| crystal | symmetry | theory | remark | result |
|---|---|---|---|---|
| SnCsClI2 | Pmmm | AM05 | - | volume of the unit cell 211.9 Å³; number of atoms in the cell 5; volume per atom 42.39 Å³ |
| Bi2Ag2SO3 | Imm2 | PBE+D3(BJ) | - | volume of the unit cell (16 atoms) 289.8 Å³ |
| IrVNb2 | Ama2 | DFT-r2SCAN | - | volume of the unit cell 254.7 Å³; number of formula units Z 4 |
| Al3P2As | P3m1 | DFT-PBE | - | volume of the unit cell 130.7 Å³; number of formula units Z 1 |
| Sn2Ge4SiC | Fmm2 | vdW-DF2 | - | volume of the unit cell 796.6 Å³; number of atoms in the cell 32; volume per atom 24.89 Å³ |
| Nb24As17S10 | Cm | DFT-r2SCAN | - | volume of the unit cell 1789 Å³; number of formula units Z 2; volume per atom 17.54 Å³ |
| Al2LuLaO6 | R32 | DFT-PBEsol | - | volume of the unit cell (hexagonal axes) 313.7 Å³; number of atoms in the cell 30 |
| Zn4Cu4Sr3 | Immm | DFT-r2SCAN | - | volume of the unit cell 469.3 Å³; number of formula units Z 2; volume per atom 21.33 Å³ |
| SnHgCu2S2Se2 | Ama2 | PET-OMat-S (machine-learned potential) | - | volume of the unit cell (Z = 4) 755.0 Å³ |
| BaSr3BiSb | Imm2 | SevenNet-0 (machine-learned potential) | - | volume of the unit cell (12 atoms) 487.8 Å³ |
| TiVSi4 | F222 | SevenNet-l3i5 (machine-learned potential) | - | volume of the unit cell 318.8 Å³; number of atoms in the cell 24 |
| orthorhombic GeS2 | - | revTPSS | it relaxed far from the starting structure | volume of the unit cell (Z = 24) 2078 Å³; volume per atom 28.86 Å³ |
| Y10Si3Sb3 | P-62m | DFT-r2SCAN | - | volume of the unit cell (16 atoms) 419.7 Å³ |
| SnZnCu2O4 | P1 | DFT-PBEsol | - | volume of the unit cell (24 atoms) 299.0 Å³; volume per atom 12.46 Å³ |
| Au2RbAs | I41/amd | HSEsol | - | volume of the unit cell 529.1 Å³; number of atoms in the cell 16; volume per atom 33.07 Å³ |
| SnTl2Cl6 | Fm-3m | DFT-r2SCAN | - | volume of the unit cell (Z = 4) 1007 Å³ |